Ti2W8Fe5 (P4_2/mnm) | PBEsol | total spin moment per formula unit: 0.00 μB